r2SCAN meta-GGA run on NbMn4Fe (F-43m) finished: N(EF) = 0.69 per eV per atom
r2SCAN meta-GGA run on CrNiPt (Imm2) finished: plasma energy ħω_p = 3.67 eV, rms band velocity at the Fermi level = 2.70 ×10⁵ m/s, figure of merit ρ0λ = 11.1 ×10⁻¹⁶ Ω m², minimum plasma frequency = 3.25 eV, ħω_p (max) = 4.34 eV, ρ × λ (best axis) = 7.77 ×10⁻¹⁶ Ω m²
BEEF-vdW run on RbNaBr2 (R-3m) finished: lowest optical phonon frequency at Γ (imaginary shown as negative) = 63.78 cm-1
HSE06 hybrid DFT run on Li6CaBr8 (Fm-3m) finished: calculated bandgap = 5.99 eV